{"compound": "InTaF6", "space_group": "R-3m", "method": "r2SCAN", "magnitude of the Ta quadrupole coupling constant [MHz]": 341, "highest Ta NQR frequency [MHz]": 73.1, "main component V_zz of the EFG tensor at F [×10²¹ V/m²]": 4.04, "(V_xx − V_yy)/V_zz at the F site": 0.39}
{"compound": "AlSn6O8", "space_group": "F-43m", "method": "r2SCAN", "calculated band-gap energy [eV]": 0.0}
{"compound": "CuIn2AsTe2", "space_group": "I-4m2", "system": "at 600 K", "method": "r2SCAN+rVV10", "phonon frequency below which 50% of the heat is carried [cm-1]": 31, "phonon frequency below which 90% of the heat is carried [cm-1]": 74}
{"compound": "Sc3BiSeTe5", "space_group": "Cm", "method": "LDA", "calculated band-gap energy [eV]": 0.7}
{"compound": "PZT 50/50", "space_group": "Cm", "method": "r2SCAN", "Ti 3d electron count per atom (filled states)": 2.0, "occupied Ti 3d band center relative to the valence band maximum [eV]": -3.24, "O 2p electron count per atom (filled states)": 4.9, "occupied O 2p band center relative to the valence band maximum [eV]": -2.40}
{"compound": "ZrCr6P4", "space_group": "P-6m2", "system": "neutral C interstitial defect, 33-atom cell", "method": "r2SCAN", "density of electronic states g(E) within roughly 0.4 eV on either side of the Fermi level [states/eV per atom]": 0.628, "spin polarization around the Fermi energy [%]": 8.86, "net spin magnetization integrated over the cell [μB]": 20.16, "largest atomic spin magnetic moment [μB]": 2.124}
{"compound": "YV6Ge6", "space_group": "Immm", "method": "r2SCAN", "main component V_zz of the EFG tensor at Y [×10²¹ V/m²]": -2.84, "(V_xx − V_yy)/V_zz at the Y site": 0.42}
{"compound": "gamma2-Mn5Al8", "experiment": "formation enthalpy = -40.8 kcal/mol (298 K)", "method": "r2SCAN", "formation energy [eV atom⁻¹]": -0.2}
{"compound": "Zr4SnN2S", "space_group": "P-6m2", "method": "r2SCAN", "bandwidth of hyperbolic dispersion [eV]": 0.00, "average interband ε₂ between 800 and 2500 nm": 33}
{"compound": "Hf2MoZn", "space_group": "P4/mmm", "method": "r2SCAN", "shortest Hf–Mo bond length [Å]": 2.86, "shortest Hf–Zn bond length [Å]": 2.86}
{"compound": "MgV4O8", "space_group": "C2", "method": "r2SCAN+U", "slope of E_g versus pressure [meV/GPa]": -28.2, "calculated band gap volume deformation potential [eV]": 3.69, "calculated logarithmic volume derivative of the minimum direct bandgap [eV]": 3.00, "logarithmic volume derivative of the magnetic moment": 0.26, "bulk modulus −V(∂P/∂V) [GPa]": 131}
{"compound": "Na3Dy2AcTe6", "space_group": "C2/m", "method": "r2SCAN+rVV10 shifted to the HSE06 gap", "long-wavelength index of refraction": 2.57, "electronic dielectric constant": 6.58, "refractive index at 589 nm": 2.86, "birefringence Δn at long wavelengths": 0.141, "optical anisotropy Δn (589 nm)": 0.237, "optical absorption edge at 1 μm⁻¹ (direct transitions only) [eV]": 2.77}
{"compound": "YCo2Ga3", "space_group": "P6/mmm", "method": "r2SCAN", "Im ε_inter at ħω = 0.5 eV": 78, "Im ε_inter at ħω = 0.75 eV": 41, "Im ε_inter at ħω = 1 eV": 42, "Im ε_inter at ħω = 1.25 eV": 26, "Im ε_inter at ħω = 1.5 eV": 30, "Im ε_inter at ħω = 2 eV": 17}
{"compound": "a-Zr–Nb–Hf–O (19.7 at.% Zr, 6.5 at.% Nb, 6.1 at.% Hf and 67.7 at.% O)", "method": "r2SCAN+rVV10", "remark": "a learned potential made the glass", "dens. [g/cc]": 6.100, "Young's modulus [GPa]": 122.549, "⟨CN_cation⟩": 6.368, "mean nearest-neighbour bond distance [Å]": 2.100, "ΔE_f [eV atom⁻¹]": -3.493}
{"compound": "Sr2PdCuAs2", "space_group": "P-6m2", "system": "(11-20) surface, 6.3 Å film", "method": "LDA", "density of electronic states g(E) within roughly 0.2 eV on either side of the Fermi level [states/eV per atom]": 0.749}
{"compound": "zinc selenite", "space_group": "Pbca", "method": "r2SCAN shifted to the HSE06 gap", "long-wavelength index of refraction": 1.87, "electronic dielectric constant": 3.49, "refractive index at 589 nm": 1.90, "birefringence Δn at long wavelengths": 0.140, "optical anisotropy Δn (589 nm)": 0.150, "Abbe number V_d": 38}
{"compound": "BaZrSnO5", "space_group": "Cm", "method": "r2SCAN", "crystallographic density D_x [g/cc]": 6.07, "energy relative to competing phases [meV/atom]": 87, "atomisation energy per atom [eV atom⁻¹]": 6.02}
{"compound": "Cu2PS4", "space_group": "I-42m", "method": "r2SCAN", "abs. cross section per particle volume (small sphere in water, 400–700 nm) [μm²/μm³]": 3.1, "abs. cross section per particle volume (small sphere in water, 700–1350 nm) [μm²/μm³]": 11}
{"compound": "BaSrSi", "space_group": "Pnma", "method": "LDA", "min. optical phonon freq. at Γ (imag. as negative) [cm-1]": 46.63}
{"compound": "ScIrSb", "space_group": "F-43m", "method": "r2SCAN", "remark": "metallic, and in good metals electrons carry most of the heat", "Pugh's ratio B/G": 2.42, "speed of sound (longitudinal) [km s⁻¹]": 4.71, "S-wave velocity V_S [km s⁻¹]": 2.43, "mean sound velocity v_m [km s⁻¹]": 2.72, "characteristic Debye temperature Θ [K]": 294, "minimum lattice thermal conductivity κ_min [W/mK]": 0.70}
{"compound": "WIrCo2", "system": "(010) surface slab, about 9 Å thick ({10-10} on the underlying hexagonal axes), with Ru for the outermost Ir", "method": "PBEsol", "workfunction [eV]": 4.8}
{"compound": "LiAcCrH6", "space_group": "P-6m2", "method": "r2SCAN", "magnetization [T]": 0.35, "degree of spin polarisation at the Fermi energy [%]": 28}
{"compound": "KCuPuSe3", "space_group": "Cmcm", "method": "r2SCAN+rVV10 shifted to the HSE06 gap", "calculated absorption edge offset above E_g [eV]": 0.30, "optical absorption edge at 10 μm⁻¹ (direct transitions only) [eV]": 1.42, "direct absorption coefficient at 589 nm [per μm]": 34, "ideal solar conversion efficiency of a 0.5 micron thick PV cell without phonon-assisted absorption [%]": 23.0}
{"compound": "BaAg2MgV2O8", "space_group": "P-3", "system": "Ho on the Ag site, in equilibrium with the phases into which the crystal would decompose", "method": "r2SCAN with HSE06 band edges", "remark": "further charges may be stable", "formation energy for E_F in the middle of the band gap [eV]": 2.97}
{"compound": "ZrCo3P2", "space_group": "C2/m", "method": "r2SCAN", "mean net atomic charge of Zr from Bader analysis [e]": 1.76, "mean net atomic charge of Co from Bader analysis [e]": -0.05, "mean net atomic charge of P from Bader analysis [e]": -0.81}
{"compound": "InGa5BAs7", "space_group": "R3m", "method": "r2SCAN", "average volume per atom [Å³ per atom]": 22}
{"compound": "barium magnesium disilicate", "space_group": "C2/c", "method": "r2SCAN", "max. phonon frequency [cm-1]": 1054, "highest Γ-point LO phonon wavenumber [cm-1]": 1054, "⟨ω_ph⟩ [cm-1]": 417, "T_D derived from the average phonon frequency [K]": 800, "largest phonon band gap [cm-1]": 171, "zero-point energy (ZPE) [meV/atom]": 77.5}
{"compound": "magnesium diselenite", "space_group": "Pbcn", "system": "Cu on the Mg site", "method": "r2SCAN with HSE06 band edges", "remark": "further charges may be stable", "PL band width W(300 K) for hole capture by the -1 state [eV]": 0.54}
{"compound": "junction between In0.0625Al0.6875Ga0.25Sb and InSb0.375P0.625, strained to Al0.5625Ga0.4375Sb (001)", "method": "HSE06 with spin–orbit coupling", "conduction-band edge of the second layer above that of the first layer [eV]": -0.986, "valence-band edge of the first layer above that of the second layer [eV]": 0.148, "calculated band gap E_g of the first layer [eV]": 1.35, "calculated band gap E_g of the second layer [eV]": 0.511}
{"compound": "Ni8Bi8SI", "space_group": "P4", "method": "r2SCAN", "Im ε_inter at ħω = 3 eV": 14, "Im ε_inter at ħω = 5 eV": 8.4}
{"compound": "Mg7NiO8", "space_group": "P4/mmm", "method": "r2SCAN+U", "max. atomic moment [μB]": 1.66, "magnetization [T]": 0.00, "energy of the lowest non-ferromagnetic order relative to the ferromagnetic state [meV per magnetic atom]": -94}
{"compound": "Ge substituting for Si at the type-B CoSi2(111)/Si(111) interface", "system": "1.95×10¹⁴ per cm²", "method": "HSE06", "remark": "the contact is strongly strained; an idealized interface; the same calculation in r2SCAN failed its lab check", "interfacial segregation energy (Si bulk reference) [eV]": -0.05, "bulk-to-interface segregation energy ΔE_seg (CoSi2 bulk reference) [eV]": -0.61, "partitioning energy (bulk CoSi2 minus bulk Si) [eV]": 0.56}